First-principles data

r2SCAN+rVV10 predicts that bcc tungsten(110) deposited on copper(I) chloride (110) (remark: this method failed a lab check: work of separation) has a work of separation W_sep of 2.10 J/m².
r2SCAN gives LaHfNi2Al4 (space group Amm2, orthorhombic) a 5d-projected local density of states at the Fermi level per eV per lanthanum atom of 0.54, a 4f-projected local density of states at the Fermi level per eV per lanthanum atom of 0.055, a 5d-projected local density of states at the Fermi level per eV per hafnium atom of 0.84, a 3d-projected local density of states at the Fermi level per eV per nickel atom of 0.26 and a 3p-projected local density of states at the Fermi level per eV per aluminum atom of 0.24.
SevenNet-0 (machine-learned potential) gives MnFe2Pt4Ni4 (space group Immm, orthorhombic) a shear modulus (VRH average) of 42.89 GPa, a Young's modulus (Voigt–Reuss–Hill average) of 119.0 GPa, a maximum zone-centre vibrational frequency of the computational cell of 231.4 cm-1, a VRH Poisson's ratio of 0.388, a longitudinal wave speed cL in a polycrystal of 4.167 km/s and a vt (polycrystal) of 1.785 km/s.
r2SCAN predicts that AgPd7O12 (space group P2/m, monoclinic) (remark: the magnetic order is undecided) has a magnetic moment per atom of 0.01 μB/atom.